* KBO2 in R-3c: LDA formation energy -2.6 eV/atom [measured: formation enthalpy = -994.96 kJ/mol (298 K)]
* Rb2PbCdBr6 in Fm-3m: r2SCAN+rVV10 formation energy -1.4 eV/atom
* SrSnSi in C2/m: r2SCAN formation energy -0.5 eV/atom
* Ga₃Al₃P₄As₂ in P3m1: r2SCAN+rVV10 (remark: doubtful: it includes the strain energy of another functional's geometry) formation energy -0.6 eV/atom